Task: estimate the r2SCAN with HSE06 band edges result for interstitial P in Al7BN8 (Cm) (in the growth that favours it most).
Answer: formation energy with Fermi level at valence band top (charge +2) -0.11 eV, formation energy with Fermi level at valence band top (charge +1) 1.73 eV, formation energy with Fermi level at valence band top (charge 0) 4.76 eV and formation energy with Fermi level at valence band top (charge -1) 8.11 eV

Task: estimate the r2SCAN+rVV10 with HSE06 band edges result for As on the O site (As_{O}) in tetragonal As₂OSr₄ (#139) (in the growth environment that most promotes this defect) (remark: further charges may be stable).
Answer: formation energy with Fermi level at valence band top (charge +1) 2.27 eV and formation energy with Fermi level at valence band top (charge -1) 4.58 eV

Q: What does r2SCAN with HSE06 band edges give for a Se-on-As substitution (Se_{As}) in hexagonal AsBBa₃O₃ (#194) (in the growth environment that most promotes this defect) (remark: further charges may be stable)?
A: The formation energy with Fermi level at valence band top (charge +1) is -1.30 eV and the formation energy with Fermi level at valence band top (charge 0) is 0.93 eV.

Task: estimate the r2SCAN with HSE06 band edges result for Al on Si's site in Ag10Si4O13 (P-1) (site 2i at 0.22 0.58 0.75, in equilibrium with the phases into which the crystal would decompose) (remark: further charges may be stable).
Answer: formation energy with Fermi level at valence band top (charge -1) 1.60 eV

Q: What does r2SCAN+rVV10 with HSE06 band edges give for a F-on-O substitution (F_{O}) in monoclinic C₇H₇LiO₄ (#14) (4e site (0.07, 0.14, 0.79), in equilibrium with the decomposition products of the host)?
A: The formation energy with Fermi level at valence band top (charge 0) is 3.02 eV and the formation energy with Fermi level at valence band top (charge -1) is 4.98 eV.

Task: estimate the r2SCAN with HSE06 band edges result for the H interstitial (Hᵢ) in tetragonal AsCuGa₂Se₂ (#119) (in the growth environment that most promotes this defect) (remark: further charges may be stable).
Answer: formation energy with Fermi level at valence band top (charge +1) 1.22 eV and formation energy with Fermi level at valence band top (charge -1) 2.89 eV

Q: What does r2SCAN with HSE06 band edges give for a Sn-on-In substitution (Sn_{In}) in orthorhombic CuHfInS₄ (#74) (in the growth environment that most promotes this defect)?
A: The formation energy with Fermi level at valence band top (charge +1) is -0.89 eV, the formation energy with Fermi level at valence band top (charge 0) is 0.39 eV and the formation energy with Fermi level at valence band top (charge -1) is 1.67 eV.

Task: estimate the r2SCAN with HSE06 band edges result for the H interstitial (Hᵢ) in chalcopyrite BCuSe₂ (#122) (in the growth environment that most promotes this defect).
Answer: formation energy with Fermi level at valence band top (charge +1) 1.50 eV and formation energy with Fermi level at valence band top (charge -1) 2.54 eV

Task: estimate the r2SCAN with HSE06 band edges result for a Pm-on-Bi substitution (Pm_{Bi}) in triclinic AgBi₃O₁₀P₂ (#1) (lattice site 1a (0.43 0.19 0.73), host decomposition products as atomic reservoirs) (remark: further charges may be stable).
Answer: formation energy with Fermi level at valence band top (charge 0) 0.30 eV

Task: estimate the r2SCAN with HSE06 band edges result for an O monovacancy (V_{O}) in monoclinic CaO₄Zn₃ (#8) (Wyck. 2a, frac. coords. 0.31 0 0.29, most defect-favoring growth limit) (remark: further charges may be stable).
Answer: formation energy with Fermi level at valence band top (charge +2) -3.93 eV and formation energy with Fermi level at valence band top (charge 0) 1.12 eV

Q: What does r2SCAN+rVV10 with HSE06 band edges give for the H interstitial (Hᵢ) in triclinic ITaTe₄ (#2) (in the growth environment that most promotes this defect) (remark: further charges may be stable)?
A: The formation energy with Fermi level at valence band top (charge +1) is 0.79 eV and the formation energy with Fermi level at valence band top (charge -1) is 1.96 eV.

Task: estimate the r2SCAN+rVV10 with HSE06 band edges result for Cs on the Cd site (Cs_{Cd}) in orthorhombic CdCsHoTe₃ (#63) (in the growth environment that most promotes this defect).
Answer: formation energy with Fermi level at valence band top (charge +1) 2.36 eV and formation energy with Fermi level at valence band top (charge 0) 2.76 eV

Q: What does r2SCAN with HSE06 band edges give for Sc on the Al site (Sc_{Al}) in monoclinic Al₇N₈Sc (#8) (Wyck. 2a, frac. coords. 0.09 0 0.67, most defect-favoring growth limit)?
A: The formation energy with Fermi level at valence band top (charge 0) is 0.99 eV, the formation energy with Fermi level at valence band top (charge -1) is 6.42 eV and the formation energy with Fermi level at valence band top (charge -2) is 12.17 eV.

Q: What does r2SCAN+rVV10 with HSE06 band edges give for a Cd monovacancy (V_{Cd}) in cubic CdMg₃Te₄ (#215) (in the growth environment that most promotes this defect)?
A: The formation energy with Fermi level at valence band top (charge +2) is 1.42 eV, the formation energy with Fermi level at valence band top (charge -1) is 2.89 eV and the formation energy with Fermi level at valence band top (charge -2) is 4.32 eV.

Task: estimate the r2SCAN with HSE06 band edges result for Cu on the Mg site (Cu_{Mg}) in tetragonal Cu₂MgO₄ (#88) (assuming phase equilibrium with the bulk decomposition products).
Answer: formation energy with Fermi level at valence band top (charge -1) 2.87 eV

Task: estimate the r2SCAN with HSE06 band edges result for a Fe-on-In substitution (Fe_{In}) in orthorhombic InO₃Pr (#62) (in the growth environment that most promotes this defect).
Answer: formation energy with Fermi level at valence band top (charge +2) -2.00 eV, formation energy with Fermi level at valence band top (charge 0) 0.49 eV and formation energy with Fermi level at valence band top (charge -1) 3.90 eV

Q: What does r2SCAN with HSE06 band edges give for a N-on-Se substitution (N_{Se}) in monoclinic Cu₂HfSeTe₂ (#12) (in the growth environment that most promotes this defect)?
A: The formation energy with Fermi level at valence band top (charge 0) is 1.80 eV and the formation energy with Fermi level at valence band top (charge -1) is 1.82 eV.

Task: estimate the r2SCAN+rVV10 with HSE06 band edges result for S on the Se site (S_{Se}) in orthorhombic Bi₄S₃Se₃ (#26) (Wyck. 2a, frac. coords. 0 0.38 0.54, most defect-favoring growth limit) (remark: further charges may be stable).
Answer: formation energy with Fermi level at valence band top (charge +2) -0.76 eV and formation energy with Fermi level at valence band top (charge 0) 0.00 eV

Q: What does r2SCAN with HSE06 band edges give for the H interstitial (Hᵢ) in monoclinic Bi₂CaO₄ (#15) (in the growth environment that most promotes this defect)?
A: The formation energy with Fermi level at valence band top (charge +1) is -1.82 eV and the formation energy with Fermi level at valence band top (charge -1) is 4.12 eV.

Task: estimate the r2SCAN with HSE06 band edges result for a F-on-O substitution (F_{O}) in monoclinic C₃KN₃O₄ (#12) (Wyckoff position 8j (0.19, 0.25, 0.69), chemical potentials set by the decomposition products) (remark: further charges may be stable).
Answer: formation energy with Fermi level at valence band top (charge +1) 0.68 eV and formation energy with Fermi level at valence band top (charge -1) 2.31 eV

Q: What does r2SCAN with HSE06 band edges give for the Ta self-interstitial (Taᵢ) in M-O₄TaTb (in the growth environment that most promotes this defect) (remark: further charges may be stable)?
A: The formation energy with Fermi level at valence band top (charge -1) is 9.70 eV.

Q: What does r2SCAN with HSE06 band edges give for a Zn monovacancy (V_{Zn}) in orthorhombic N₄SiSnZn₂ (#31) (assuming phase equilibrium with the bulk decomposition products)?
A: The formation energy with Fermi level at valence band top (charge +1) is 5.24 eV, the formation energy with Fermi level at valence band top (charge -1) is 6.22 eV and the formation energy with Fermi level at valence band top (charge -2) is 7.50 eV.

Q: What does r2SCAN+rVV10 with HSE06 band edges give for a P-on-Si substitution (P_{Si}) in chalcopyrite CdSb₂Si (in the growth environment that most promotes this defect) (remark: further charges may be stable)?
A: The formation energy with Fermi level at valence band top (charge +1) is 0.81 eV, the formation energy with Fermi level at valence band top (charge 0) is 1.47 eV, the formation energy with Fermi level at valence band top (charge -1) is 2.12 eV, the formation energy with Fermi level at valence band top (charge -2) is 3.27 eV and the formation energy with Fermi level at valence band top (charge -3) is 4.39 eV.

Task: estimate the r2SCAN with HSE06 band edges result for a S-on-F substitution (S_{F}) in orthorhombic BaF₆Hf (#67) (8m site (0, 0.07, 0.16), most favorable growth conditions for the defect) (remark: further charges may be stable).
Answer: formation energy with Fermi level at valence band top (charge +3) -8.47 eV, formation energy with Fermi level at valence band top (charge +2) -4.89 eV, formation energy with Fermi level at valence band top (charge +1) -1.46 eV, formation energy with Fermi level at valence band top (charge 0) 2.62 eV and formation energy with Fermi level at valence band top (charge -1) 7.24 eV

Q: What does r2SCAN+rVV10 with HSE06 band edges give for a S-on-Se substitution (S_{Se}) in monoclinic P₂Se₆Sn₂ (#14) (Wyckoff position 4e (0.1, 0.19, 0.94), at the chemical potential limit most favorable to the defect) (remark: further charges may be stable)?
A: The formation energy with Fermi level at valence band top (charge 0) is -0.06 eV and the formation energy with Fermi level at valence band top (charge -2) is 3.20 eV.

Task: estimate the r2SCAN with HSE06 band edges result for an O monovacancy (V_{O}) in tetragonal Ba₃O₇Zr₂ (#139) (Wyckoff position 2b at (0, 0, 0.5), most favourable chemical potential limit for the defect) (remark: further charges may be stable).
Answer: formation energy with Fermi level at valence band top (charge +2) -6.58 eV, formation energy with Fermi level at valence band top (charge +1) -3.11 eV and formation energy with Fermi level at valence band top (charge 0) 1.29 eV

Task: estimate the r2SCAN+rVV10 with HSE06 band edges result for F on Te's site in Al2Te5 (C2/m) (site 4i at 0.41 0 0.12, in the growth that favours it most) (remark: further charges may be stable).
Answer: formation energy with Fermi level at valence band top (charge +1) 0.70 eV, formation energy with Fermi level at valence band top (charge -1) 2.41 eV, formation energy with Fermi level at valence band top (charge -2) 3.40 eV and formation energy with Fermi level at valence band top (charge -3) 4.56 eV

Q: What does r2SCAN with HSE06 band edges give for Ce on Pb's site in Pb2ZrTiO6 (R3m) (site 3a at 0 0 0.5, in the growth that favours it most) (remark: further charges may be stable)?
A: The formation energy with Fermi level at valence band top (charge +2) is -3.27 eV and the formation energy with Fermi level at valence band top (charge +1) is -1.65 eV.

Q: What does r2SCAN+rVV10 with HSE06 band edges give for interstitial Li in CsOH·3H2O (P21/c) (in the growth that favours it most) (remark: further charges may be stable)?
A: The formation energy with Fermi level at valence band top (charge +1) is -2.45 eV and the formation energy with Fermi level at valence band top (charge 0) is 3.82 eV.

Task: estimate the r2SCAN with HSE06 band edges result for N on the B site (N_{B}) in monoclinic BLi₃N₂ (in the growth environment that most promotes this defect).
Answer: formation energy with Fermi level at valence band top (charge -4) 18.08 eV

Q: What does r2SCAN with HSE06 band edges give for a Mo-on-Ba substitution (Mo_{Ba}) in tetragonal perovskite BaO₃Ti (in the growth environment that most promotes this defect) (remark: further charges may be stable; By its imaginary polar vibration the perfect crystal would distort at 0 K, and these numbers are for the undistorted form)?
A: The formation energy with Fermi level at valence band top (charge +4) is -6.86 eV, the formation energy with Fermi level at valence band top (charge +3) is -4.97 eV and the formation energy with Fermi level at valence band top (charge +2) is -2.98 eV.

Task: estimate the r2SCAN with HSE06 band edges result for an O-on-P substitution (O_{P}) in zinc-blende BP (#216) (in the growth environment that most promotes this defect).
Answer: formation energy with Fermi level at valence band top (charge +1) 3.89 eV, formation energy with Fermi level at valence band top (charge 0) 4.38 eV and formation energy with Fermi level at valence band top (charge -1) 6.23 eV